When electrons as charge carriers in Si7C [P-43m] is calculated with r2SCAN with spin–orbit coupling (remark: The undoped crystal's own electrons and holes change the coefficient by 10 μV/K or more up to 10¹⁹ per cm³ at 300 K, up to 10²⁰ at 600 K and up to 10²⁰ at 900 K, and the second set's often at heavier doping and lower temperature too. Those values, of which some even have their sign reversed, hang on the overlap, and on giving electrons and holes the same relaxation time. r2SCAN can close a real gap. HSE06 gives these bands a gap of 0.20 eV), the Seebeck coefficient at 300 K and a carrier concentration of 1e+18 cm⁻³ is 38 uV/K, the Seebeck coefficient at 300 K and a carrier concentration of 1e+19 cm⁻³ is 33 uV/K, the Seebeck coefficient at 300 K and a carrier concentration of 1e+20 cm⁻³ is -30 uV/K and the Seebeck coefficient at 300 K and a carrier concentration of 1e+21 cm⁻³ is -26 uV/K.
When InGaN2 (201) [P-4m2] is calculated with r²SCAN (remark: may be polar), the surface energy σ is 1.79 J/m².
When the point defect Va_Se (q = 0) in Zn4TeSe3 [P-43m] (Se-rich conditions) is calculated with r2SCAN+rVV10, the unrelaxed defect formation energy is 4.60 eV and the change in total magnetic moment is 0.0 μ_B.
When Pb2HgO2F2 [C2/m] is calculated with HSE, the calculated band gap E_g is 3.61 eV.
When ZrNiGa [P-62m] is calculated with r²SCAN, the formation energy from the elements is -0.70 eV per atom.
When LaRh3Ga2 (10-10) [P6/mmm] (terminated by LaRh over Ga) is calculated with r²SCAN, the workfunction is 3.46 eV.
We ran r2SCAN+rVV10 on Y6RhTe5 [C2/m] and found that its bulk modulus K is 53 GPa.
We ran r²SCAN on CuIn [P6/mmm] and found that its Cu 3d partial density of states at the Fermi level per eV per Cu atom is 0.10, its In 5s partial density of states at the Fermi level per eV per In atom is 0.083 and its In 5p partial density of states at the Fermi level per eV per In atom is 0.38.
When NbRu(101) on top of AlInP2(100) [zincblende (110)] is calculated with r2SCAN+rVV10 with HSE06 band edges (remark: this method failed a lab check: a barrier's change between two metals on one substrate), the barrier height Φ_Bn is 1.06 eV and the barrier height Φ_Bp is 1.13 eV.
We ran GGA-PBEsol on Zr5Al3 [I4/mcm] (-0.75% uniaxial strain along [001]) (remark: doubtful: the average over energy may be far from the value at the Fermi level itself, and can even change the other way) and found that its average DOS within approximately ±0.4 eV of the Fermi level is 1.096 states/eV per atom.
We ran G0W0@r2SCAN on Ca2V3O8 [C2/m] (start: r²SCAN) and found that its energy separation between spin-up and spin-down conduction band edges from one-shot GW on r2SCAN is 0.56 eV and its energy separation between the spin-up and spin-down valence band maxima in single-shot GW starting from r2SCAN is 2.63 eV.
When Pd6BiTe [P4/mmm] is calculated with r²SCAN, the electric field gradient (EFG) V_zz at bismuth nuclei is -4.02 ×10²¹ V/m², the bismuth electric field gradient (EFG) asymmetry parameter is 0.00, the Bi quadrupolar coupling magnitude is 41.0 MHz and the frequency of the uppermost Bi NQR line is 6.83 MHz.
We ran Boltzmann equation in r2SCAN on MgCd2ZnSb4 [Pc] (temperature: 300) and found that its isotropic average of the lattice thermal conductivity tensor at 300 K (Boltzmann transport, r2SCAN meta-GGA) is 1.21 W m⁻¹ K⁻¹, its smallest eigenvalue of the κ_L tensor at 300 K (r2SCAN-BTE) is 1.10 W m⁻¹ K⁻¹, its κ_L anisotropy (max/min) at 300 K from the r²SCAN phonon BTE is 1.25, its mean fractional phonon linewidth at T = 300 K from r²SCAN Boltzmann transport calculations is 4.18 % and its wave-like tunneling fraction of the lattice thermal conductivity at 300 K from the Boltzmann transport equation with r2SCAN is 10.48 %.
We ran GGA-PBEsol on KFeO3 [Pm-3m] (parallel magnetic moments) and found that its average DOS within approximately ±0.4 eV of the Fermi level is 0.454 states/eV per atom, its spin polarisation of the electronic states near the Fermi level is -27.19 % and its maximum local spin moment is 2.508 μ_B.
We ran r²SCAN on Sc3NiPd2Al3 [P-62m] and found that its electric field gradient (EFG) V_zz at scandium nuclei is 0.88 ×10²¹ V/m², its scandium electric field gradient (EFG) asymmetry parameter is 0.87, its Sc quadrupolar coupling magnitude is 4.67 MHz, its frequency of the uppermost Sc NQR line is 0.919 MHz, its electric field gradient (EFG) V_zz at nickel nuclei is 2.59 ×10²¹ V/m² and its nickel electric field gradient (EFG) asymmetry parameter is 0.00.
When PdPtAg2 [P63/mmc] is calculated with r²SCAN, the absorption cross section per particle volume (C_abs/V) for a small sphere immersed in water, 400 to 700 nm is 21 μm²/μm³ and the absorption cross section per particle volume (C_abs/V) for a small sphere immersed in water, 700 to 1350 nm is 4.6 μm²/μm³.